Formula, Symmetry, Functional, Result
SiV7, I4/mmm, GGA-PBEsol, cell volume V (16 atoms) 205.4 Å³
AsGeLiMgMn2, P4mm, r²SCAN, cell volume V (Z = 1) 104.3 Å³; volume per atom 17.38 Å³
Ca4AlGa3O10, Fmm2, GGA-PBEsol, cell volume V 864.7 Å³; number of formula units Z 4
Cu4MnSe4, I-42m, r²SCAN+rVV10, cell volume V (18 atoms) 343.1 Å³; volume per atom 19.06 Å³
PbSe4Sn2Zn, P1, GGA-PBEsol, cell volume V (Z = 1) 213.8 Å³
Y2VPO8, I-4m2, GGA-PBEsol, cell volume V 300.9 Å³; number of atoms in the cell 24
ordered Ge2.5Sn0.5N4, R-3m, PET-MAD-S 1.6 (machine-learned potential), cell volume V (hexagonal axes) 439.4 Å³; number of atoms in the cell 42
Ga2PtZr2, P4/mbm, r²SCAN, cell volume V (10 atoms) 178.2 Å³
beta-mercury sulfide, F-43m, PET-OMAD-S (machine-learned potential), cell volume V (8 atoms) 202.6 Å³
LaLuO6Sc2, P3m1, r²SCAN, cell volume V (10 atoms) 128.4 Å³
Fe4Pt5, I4/mmm, r²SCAN, cell volume V 255.4 Å³; number of formula units Z 2; volume per atom 14.19 Å³
MgNiP, P4/nmm, DFT-LDA, cell volume V (Z = 2) 80.98 Å³; volume per atom 13.50 Å³